First-principles data

We ran r2SCAN+rVV10 on rhombohedral Ca2LiNaCl6 [R3, No. 146] and found that its valence-band separation Ev1 − Ev2 is 0.00 eV.
We ran r2SCAN+rVV10 on C12H8AgN3O3S [P-1] and found that its valence-band separation Ev1 − Ev2 is 0.14 eV.
When Ag2Mo3O9(SeO3) [P21/c] is calculated with r2SCAN, the valence-band separation Ev1 − Ev2 is 0.00 eV.
We ran r2SCAN+rVV10 on trigonal AgDyPbCl6 [P-31c, No. 163] and found that its valence-band separation Ev1 − Ev2 is 0.05 eV.
When rhombohedral Sn2TlKBr6 [R3, No. 146] is calculated with r2SCAN+rVV10, the valence-band separation Ev1 − Ev2 is 0.51 eV.
We ran r2SCAN on tetragonal La2HAsO [I-4m2, No. 119] and found that its valence-band separation Ev1 − Ev2 is 0.00 eV.
We ran r2SCAN+rVV10 on monoclinic Ti4OTe9I4 [C2/c, No. 15] and found that its valence-band separation Ev1 − Ev2 is 0.00 eV.
We ran r2SCAN on Ag5(PO4)F2 [Amm2] and found that its valence-band separation Ev1 − Ev2 is 0.37 eV.
We ran r2SCAN+rVV10 on rhombohedral GaYTl2Cl6 [R-3, No. 148] and found that its valence-band separation Ev1 − Ev2 is 0.91 eV.
We ran r2SCAN on Ca2ZnP2 [P63/mmc] and found that its valence-band separation Ev1 − Ev2 is 0.00 eV.
We ran r2SCAN+rVV10 on rhombohedral YTb3K4S8 [R-3m, No. 166] and found that its valence-band separation Ev1 − Ev2 is 0.00 eV.
When monoclinic SrNa2Br2Cl2 [C2/m, No. 12] is calculated with r2SCAN+rVV10, the valence-band separation Ev1 − Ev2 is 0.11 eV.
When tetragonal TiCaLi2O4 [I-42m, No. 121] is calculated with r2SCAN, the valence-band separation Ev1 − Ev2 is 0.25 eV.
We ran r2SCAN on triclinic CaBaAs2O7 [P-1, No. 2] and found that its valence-band separation Ev1 − Ev2 is 0.00 eV.
When Na2HgPdF6 [P1] is calculated with r2SCAN, the valence-band separation Ev1 − Ev2 is 0.18 eV.
We ran r2SCAN+rVV10 on triclinic PdSBrCl [P-1, No. 2] and found that its valence-band separation Ev1 − Ev2 is 0.01 eV.